When monoclinic La4NiIn (#11) is calculated with DFT-r2SCAN (remark: metallic, and in good metals electrons carry most of the heat), the bulk modulus divided by modulus of rigidity is 2.94, the P-wave velocity VP is 2.65 km s⁻¹, the shear-wave speed cs is 1.28 km s⁻¹, the mean sound speed is 1.44 km s⁻¹, the T_Debye is 137 K and the minimum lattice contribution to the thermal conductivity is 0.30 W m-1 K-1. We ran r2SCAN+rVV10 on orthorhombic Cs2CuP (#63) and found that its bulk modulus divided by modulus of rigidity is 3.45, its P-wave velocity VP is 2.58 km s⁻¹, its shear-wave speed cs is 1.18 km s⁻¹, its mean sound speed is 1.33 km s⁻¹, its T_Debye is 125 K and its minimum lattice contribution to the thermal conductivity is 0.27 W m-1 K-1. When orthorhombic YCoAl4 (#51) is calculated with DFT-r2SCAN (remark: metallic, and in good metals electrons carry most of the heat), the bulk modulus divided by modulus of rigidity is 1.34, the P-wave velocity VP is 7.02 km s⁻¹, the shear-wave speed cs is 4.29 km s⁻¹, the mean sound speed is 4.74 km s⁻¹, the T_Debye is 551 K and the minimum lattice contribution to the thermal conductivity is 1.3 W m-1 K-1. We ran DFT-r2SCAN on monoclinic Hf2TiNi3PdAs4 (#6) (remark: metallic, and in good metals electrons carry most of the heat) and found that its bulk modulus divided by modulus of rigidity is 2.08, its P-wave velocity VP is 5.04 km s⁻¹, its shear-wave speed cs is 2.73 km s⁻¹, its mean sound speed is 3.05 km s⁻¹, its T_Debye is 362 K and its minimum lattice contribution to the thermal conductivity is 0.93 W m-1 K-1. We ran DFT-r2SCAN on tetragonal Hf5RuRh4 (#123) (remark: metallic, and in good metals electrons carry most of the heat) and found that its bulk modulus divided by modulus of rigidity is 5.23, its P-wave velocity VP is 4.23 km s⁻¹, its shear-wave speed cs is 1.65 km s⁻¹, its mean sound speed is 1.87 km s⁻¹, its T_Debye is 216 K and its minimum lattice contribution to the thermal conductivity is 0.63 W m-1 K-1. When ScPd2AuZn2 (P-3m1) is calculated with DFT-r2SCAN (remark: metallic, and in good metals electrons carry most of the heat), the bulk modulus divided by modulus of rigidity is 4.87, the P-wave velocity VP is 4.07 km s⁻¹, the shear-wave speed cs is 1.63 km s⁻¹, the mean sound speed is 1.85 km s⁻¹, the T_Debye is 220 K and the minimum lattice contribution to the thermal conductivity is 0.65 W m-1 K-1. When triclinic C28H34CdN6O10 (#2) is calculated with r2SCAN+rVV10, the bulk modulus divided by modulus of rigidity is 2.81, the P-wave velocity VP is 4.10 km s⁻¹, the shear-wave speed cs is 2.01 km s⁻¹, the mean sound speed is 2.26 km s⁻¹, the T_Debye is 323 K and the minimum lattice contribution to the thermal conductivity is 1.0 W m-1 K-1. We ran DFT-r2SCAN on orthorhombic Sr3Ga4 (#71) (remark: metallic, and in good metals electrons carry most of the heat) and found that its bulk modulus divided by modulus of rigidity is 1.56, its P-wave velocity VP is 3.93 km s⁻¹, its shear-wave speed cs is 2.31 km s⁻¹, its mean sound speed is 2.56 km s⁻¹, its T_Debye is 248 K and its minimum lattice contribution to the thermal conductivity is 0.51 W m-1 K-1. When monoclinic Mg2GaGe (#11) is calculated with DFT-r2SCAN (remark: metallic, and in good metals electrons carry most of the heat), the bulk modulus divided by modulus of rigidity is 1.73, the P-wave velocity VP is 5.08 km s⁻¹, the shear-wave speed cs is 2.90 km s⁻¹, the mean sound speed is 3.22 km s⁻¹, the T_Debye is 355 K and the minimum lattice contribution to the thermal conductivity is 0.83 W m-1 K-1. When Cu2C3S3 (P-1) is calculated with DFT-r2SCAN (remark: metallic, and in good metals electrons carry most of the heat), the bulk modulus divided by modulus of rigidity is 2.52, the P-wave velocity VP is 5.09 km s⁻¹, the shear-wave speed cs is 2.59 km s⁻¹, the mean sound speed is 2.90 km s⁻¹, the T_Debye is 353 K and the minimum lattice contribution to the thermal conductivity is 0.95 W m-1 K-1. We ran DFT-r2SCAN on tetragonal Sr2MgF6 (#139) and found that its bulk modulus divided by modulus of rigidity is 2.10, its P-wave velocity VP is 5.20 km s⁻¹, its shear-wave speed cs is 2.81 km s⁻¹, its mean sound speed is 3.13 km s⁻¹, its T_Debye is 394 K and its minimum lattice contribution to the thermal conductivity is 1.1 W m-1 K-1. When tetragonal Sr2Ru7B8 (#84) is calculated with DFT-r2SCAN (remark: metallic, and in good metals electrons carry most of the heat), the bulk modulus divided by modulus of rigidity is 1.84, the P-wave velocity VP is 6.81 km s⁻¹, the shear-wave speed cs is 3.82 km s⁻¹, the mean sound speed is 4.25 km s⁻¹, the T_Debye is 547 K and the minimum lattice contribution to the thermal conductivity is 1.5 W m-1 K-1. We ran DFT-r2SCAN on orthorhombic Sc2HfNi4Ge2Si2 (#71) (remark: metallic, and in good metals electrons carry most of the heat) and found that its bulk modulus divided by modulus of rigidity is 1.53, its P-wave velocity VP is 6.26 km s⁻¹, its shear-wave speed cs is 3.70 km s⁻¹, its mean sound speed is 4.09 km s⁻¹, its T_Debye is 502 K and its minimum lattice contribution to the thermal conductivity is 1.3 W m-1 K-1. We ran DFT-r2SCAN on Cu2ZnTeO6 (C2/c) and found that its bulk modulus divided by modulus of rigidity is 4.05, its P-wave velocity VP is 5.72 km s⁻¹, its shear-wave speed cs is 2.46 km s⁻¹, its mean sound speed is 2.78 km s⁻¹, its T_Debye is 357 K and its minimum lattice contribution to the thermal conductivity is 1.1 W m-1 K-1. We ran DFT-r2SCAN on orthorhombic Sc6CoZn5 (#65) (remark: metallic, and in good metals electrons carry most of the heat) and found that its bulk modulus divided by modulus of rigidity is 1.62, its P-wave velocity VP is 5.50 km s⁻¹, its shear-wave speed cs is 3.20 km s⁻¹, its mean sound speed is 3.55 km s⁻¹, its T_Debye is 403 K and its minimum lattice contribution to the thermal conductivity is 0.96 W m-1 K-1. We ran DFT-r2SCAN on triclinic ordered SrHf0.75Ti0.25O3 (#2) and found that its bulk modulus divided by modulus of rigidity is 1.81, its P-wave velocity VP is 6.47 km s⁻¹, its shear-wave speed cs is 3.65 km s⁻¹, its mean sound speed is 4.06 km s⁻¹, its T_Debye is 511 K and its minimum lattice contribution to the thermal conductivity is 1.4 W m-1 K-1. When tetragonal ordered BaMg0.5Zn1.5Al2 (#115) is calculated with DFT-r2SCAN (remark: metallic, and in good metals electrons carry most of the heat), the bulk modulus divided by modulus of rigidity is 1.42, the P-wave velocity VP is 4.70 km s⁻¹, the shear-wave speed cs is 2.83 km s⁻¹, the mean sound speed is 3.13 km s⁻¹, the T_Debye is 326 K and the minimum lattice contribution to the thermal conductivity is 0.70 W m-1 K-1. We ran r2SCAN+U+rVV10 on monoclinic MnPdO4 (#12) and found that its bulk modulus divided by modulus of rigidity is 1.54, its P-wave velocity VP is 5.02 km s⁻¹, its shear-wave speed cs is 2.96 km s⁻¹, its mean sound speed is 3.28 km s⁻¹, its T_Debye is 441 K and its minimum lattice contribution to the thermal conductivity is 1.2 W m-1 K-1. When Au2GaTe3 (Cc) is calculated with r2SCAN+rVV10 (remark: metallic, and in good metals electrons carry most of the heat), the bulk modulus divided by modulus of rigidity is 4.14, the P-wave velocity VP is 3.15 km s⁻¹, the shear-wave speed cs is 1.35 km s⁻¹, the mean sound speed is 1.52 km s⁻¹, the T_Debye is 147 K and the minimum lattice contribution to the thermal conductivity is 0.34 W m-1 K-1. We ran r2SCAN+rVV10 on hexagonal AcCl3 (#176) and found that its bulk modulus divided by modulus of rigidity is 1.92, its P-wave velocity VP is 3.37 km s⁻¹, its shear-wave speed cs is 1.87 km s⁻¹, its mean sound speed is 2.08 km s⁻¹, its T_Debye is 202 K and its minimum lattice contribution to the thermal conductivity is 0.42 W m-1 K-1. We ran r2SCAN+rVV10 on triclinic TlUH2Br8 (#2) and found that its bulk modulus divided by modulus of rigidity is 2.72, its P-wave velocity VP is 1.81 km s⁻¹, its shear-wave speed cs is 0.90 km s⁻¹, its mean sound speed is 1.01 km s⁻¹, its T_Debye is 95 K and its minimum lattice contribution to the thermal conductivity is 0.20 W m-1 K-1. We ran r2SCAN+rVV10 on monoclinic PdBr2 (#15) and found that its bulk modulus divided by modulus of rigidity is 2.31, its P-wave velocity VP is 2.17 km s⁻¹, its shear-wave speed cs is 1.13 km s⁻¹, its mean sound speed is 1.27 km s⁻¹, its T_Debye is 126 K and its minimum lattice contribution to the thermal conductivity is 0.28 W m-1 K-1. We ran r2SCAN+U on Ruddlesden–Popper Sr4Cr3O10 and found that its bulk modulus divided by modulus of rigidity is 2.21, its P-wave velocity VP is 6.82 km s⁻¹, its shear-wave speed cs is 3.63 km s⁻¹, its mean sound speed is 4.05 km s⁻¹, its T_Debye is 528 K and its minimum lattice contribution to the thermal conductivity is 1.5 W m-1 K-1. We ran r2SCAN+rVV10 on monoclinic C6H4CaN2O5 (#14) and found that its bulk modulus divided by modulus of rigidity is 2.46, its P-wave velocity VP is 4.90 km s⁻¹, its shear-wave speed cs is 2.51 km s⁻¹, its mean sound speed is 2.82 km s⁻¹, its T_Debye is 381 K and its minimum lattice contribution to the thermal conductivity is 1.1 W m-1 K-1.